Simulation summary

When hexagonal Ga3 Zr1 (P63/mmc, No. 194) is calculated with DFT-r2SCAN, the unit cell volume (8 atoms) is 136.3 Å³.
We ran rigid-ion Morse (force field) on tetragonal O2 Si1 (I-4, No. 82) (remark: doubtful) and found that its unit cell volume is 383.8 Å³ and its number of formula units Z is 8.
We ran rVV10 on hexagonal O4 Ta1 W1 (P-6m2, No. 187) and found that its conventional cell volume is 72.94 Å³ and its number of atoms in the cell is 6.
We ran PET-OMAD-S (machine-learned potential) on orthorhombic Au1 Pt1 Rh1 Zr1 (Pmmm, No. 47) and found that its unit cell volume (Z = 1) is 63.97 Å³ and its volume per atom is 15.99 Å³.
We ran r²SCAN+rVV10 on tetragonal In4 Sb1 Te3 (I4/mmm, No. 139) and found that its unit cell volume (Z = 2) is 464.6 Å³.
When monoclinic Cd1 F1 O2 P1 (P21/m, No. 11) is calculated with rev-vdW-DF2, the unit-cell volume (Z = 2) is 143.5 Å³.
We ran PBE0 on cubic Al1 F6 Lu1 (Fm-3m, No. 225) and found that its unit cell volume is 490.2 Å³, its number of atoms in the cell is 32 and its volume per atom is 15.32 Å³.
We ran PET-OMAD-S (machine-learned potential) on Rb2LuGaCl6 (R-3) and found that its conventional cell volume (hexagonal axes) is 885.5 Å³ and its number of atoms in the cell is 30.
When triclinic Cs2 Li2 O4 Si1 (P-1, No. 2) is calculated with DFT-PBEsol, the unit cell volume is 282.3 Å³ and the number of formula units Z is 2.
When rhombohedral Li1 Mn8 O13 (R-3, No. 148) is calculated with PBE+U, the unit cell volume (hexagonal axes) is 752.4 Å³, the number of atoms in the cell is 66 and the volume per atom is 11.40 Å³.
When orthorhombic N4 Nb1 Zr3 (Cmmm, No. 65) is calculated with PET-OMat-S (machine-learned potential), the volume of the conventional unit cell is 189.4 Å³ and the number of atoms in the cell is 16.
When orthorhombic Ge1 S1 (Pmc21, No. 26) is calculated with r²SCAN+rVV10, the unit-cell volume is 668.8 Å³ and the number of atoms in the cell is 32.
We ran PET-OMAD-S (machine-learned potential) on TiTaSi4 (F222) and found that its conventional cell volume (24 atoms) is 338.0 Å³ and its volume per atom is 14.08 Å³.
When monoclinic N2 V1 Zr2 (C2/m, No. 12) is calculated with DFT-r2SCAN, the unit cell volume is 258.4 Å³ and the number of atoms in the cell is 20.
We ran DFT-PBEsol on tetragonal Hf1 Li3 Zr2 (I4/mmm, No. 139) and found that its unit cell volume (24 atoms) is 436.4 Å³ and its volume per atom is 18.18 Å³.
We ran r²SCAN+U on Cu3Mo2O8(OH)2 (P21/c) and found that its volume of the conventional unit cell (34 atoms) is 419.2 Å³ and its volume per atom is 12.33 Å³.
When monoclinic Hf1 Nb1 O8 Si2 (P2, No. 3) is calculated with SevenNet-l3i5 (machine-learned potential), the unit cell volume (12 atoms) is 132.9 Å³.
When trigonal N1 O1 Ti6 (P-31c, No. 163) is calculated with DFT-r2SCAN, the volume of the unit cell is 217.6 Å³ and the number of formula units Z is 2.
We ran DFT-r2SCAN on orthorhombic B1 Ge1 H4 N1 O4 (Pna21, No. 33) and found that its volume of the unit cell (44 atoms) is 354.2 Å³.
When CrOF (Pmn21) is calculated with r²SCAN+U+rVV10, the volume of the conventional unit cell (Z = 2) is 62.52 Å³.
We ran PET-OMat-S (machine-learned potential) on tetragonal Bi1 Mn1 Na1 (P4/nmm, No. 129) and found that its volume of the unit cell is 177.8 Å³ and its number of formula units Z is 2.
We ran r²SCAN+U on triclinic O15 V7 (P1, No. 1) and found that its unit cell volume (Z = 1) is 315.3 Å³.
When orthorhombic Ni1 Ta1 Te2 (Pmna, No. 53) is calculated with DFT-r2SCAN, the cell volume is 379.5 Å³ and the number of atoms in the cell is 16.
We ran DFT-PBEsol on rhombohedral As2 Ga4 In1 P3 (R3m, No. 160) and found that its volume of the conventional unit cell (hexagonal axes) is 664.2 Å³ and its number of formula units Z is 3.